Computed values

Crystal	Space group	Functional	Result
SnSiS4	P2	PBE	volume of the unit cell 465.1 Å³; number of formula units Z 3
CdZn5SSe5	#156	PBEsol	cell volume 272.7 Å³; number of atoms in the cell 12
In2GaN3	Cc	PBEsol	cell volume 335.7 Å³; number of atoms in the cell 24
CrIr2Ag	#123	r²SCAN	conventional cell volume 58.92 Å³; number of atoms in the cell 4
CaEuAs2	#194	r²SCAN	volume of the conventional unit cell 218.6 Å³; number of formula units Z 2; volume per atom 27.32 Å³
RuB2	Pmmn	PBEsol	cell volume 53.05 Å³; number of formula units Z 2
Ca3HfO5	#14	r²SCAN	unit cell volume (Z = 4) 484.6 Å³
BaZnBiH	#156	LDA	unit cell volume 91.35 Å³; number of formula units Z 1
Zr4GaSnN2	#187	MACE-MPA-0 (machine-learned potential)	conventional cell volume (Z = 1) 134.4 Å³; volume per atom 16.80 Å³
WSb2Se5	#1	r2SCAN+rVV10	volume of the unit cell 2181 Å³; number of atoms in the cell 80
Mn3InI8	#166	r2SCAN+U+rVV10	unit cell volume (hexagonal axes, 36 atoms) 1265 Å³
PtAu7	#225	LDA	unit cell volume 529.0 Å³; number of atoms in the cell 32
FeSn3(PO4)6	#146	r2SCAN+U	unit cell volume (hexagonal axes) 1418 Å³; number of formula units Z 3; volume per atom 13.90 Å³
VPd	#51	PBEsol	unit cell volume 54.56 Å³; number of atoms in the cell 4; volume per atom 13.64 Å³
GaP	R-3m	revPBE	unit cell volume (hexagonal axes, Z = 6) 258.0 Å³
TiRh5Ga4	P4/mmm	r²SCAN	unit cell volume (Z = 1) 137.8 Å³